With WC, we obtain for tetragonal Ba2ZrSnO6 (P4/mmm) a volume of the conventional unit cell (10 atoms) of 145.1 Å³.
Calculations on Y4ScSb5 (I4/m) with DFT (PBEsol) yield a volume of the conventional unit cell of 556.6 Å³ and a number of formula units Z of 2.
With DFT (r2SCAN), we obtain for tetragonal PaNiBN (P4/nmm) a volume of the conventional unit cell of 93.12 Å³ and a number of formula units Z of 2.
Calculations on rhombohedral Li2TaPO6 (R3) with MACE-MPA-0 (machine-learned potential) yield a conventional cell volume (hexagonal axes) of 275.8 Å³ and a number of formula units Z of 3.
With DFT (PBEsol), we obtain for orthorhombic TiCrO4 (Pmn2_1) a cell volume of 128.3 Å³ and a number of atoms in the cell of 12.
Calculations on Ba4Ag2PbBi2Te6 (R-3m) with r2SCAN+rVV10 yield a cell volume (hexagonal axes, 45 atoms) of 1698 Å³.
With SevenNet-0 (machine-learned potential), we obtain for cubic ZrRu3C (Pm-3m) a unit cell volume (5 atoms) of 69.03 Å³.
Calculations on orthorhombic Ca2TiO4 (Pbam) with hybrid DFT (HSE06) yield a unit cell volume (14 atoms) of 169.0 Å³ and a volume per atom of 12.07 Å³.
With PET-OMat-S (machine-learned potential), we obtain for zinc-blende AlAs (F-43m) a unit-cell volume (Z = 4) of 188.4 Å³.
With DFT (PBEsol), we obtain for Al2Si2O7 (C2/c) a volume of the unit cell of 466.8 Å³ and a number of atoms in the cell of 44.
Calculations on rock salt LaAs with DFT (r2SCAN) yield a volume of the conventional unit cell (Z = 4) of 238.5 Å³.
With SevenNet-0 (machine-learned potential), we obtain for tetragonal Nb2CN (P4/mmm) a volume of the conventional unit cell of 44.74 Å³, a number of formula units Z of 1 and a volume per atom of 11.19 Å³.
Calculations on rhombohedral Al7As4Sb3 (R3) with DFT (r2SCAN) yield a volume of the unit cell (hexagonal axes) of 1072 Å³, a number of atoms in the cell of 42 and a volume per atom of 25.51 Å³.
With DFT (PBE), we obtain for Ag2O3 (Fdd2) a unit cell volume (40 atoms) of 527.9 Å³.
Calculations on tetragonal Ti4Pt4In2BiSb (I-4) with B1WC yield a conventional cell volume of 469.6 Å³ and a number of atoms in the cell of 24.
With DFT (PBEsol), we obtain for Fr2MnI2Cl4 (I4/mmm) a conventional cell volume of 582.0 Å³ and a number of formula units Z of 2.
Calculations on monoclinic Ag2Au2SnPbO4 (C2) with HISS+SOC yield a unit cell volume of 349.5 Å³, a number of atoms in the cell of 20 and a volume per atom of 17.48 Å³.
With DFT (r2SCAN), we obtain for cubic Ti6IrZn (Pm-3) a unit-cell volume of 127.2 Å³, a number of atoms in the cell of 8 and a volume per atom of 15.90 Å³.
With r2SCAN+D3(BJ)-ATM, we obtain for orthorhombic ordered In0.2Ga0.8P (Imm2) a volume of the conventional unit cell (20 atoms) of 420.8 Å³.
Calculations on Sr2In3N2 (P21/m) with DFT (r2SCAN) yield a cell volume of 313.6 Å³, a number of formula units Z of 2 and a volume per atom of 22.40 Å³.
Calculations on hexagonal YCuO2 (P-6m2) with r2SCAN+U yield a cell volume of 60.04 Å³, a number of atoms in the cell of 4 and a volume per atom of 15.01 Å³.
With DFT (PBE), we obtain for hexagonal Co4GeSi (P-6m2) a unit cell volume of 66.75 Å³ and a number of formula units Z of 1.
Calculations on monoclinic MoSSe (Cm) with PET-OMat-S+D3(BJ) (machine-learned potential) yield a unit cell volume of 222.5 Å³ and a number of formula units Z of 4.
With r2SCAN+U, we obtain for monoclinic Co6(P3O10)(P2O7)2 (P2_1/m) a volume of the unit cell of 848.0 Å³, a number of atoms in the cell of 74 and a volume per atom of 11.46 Å³.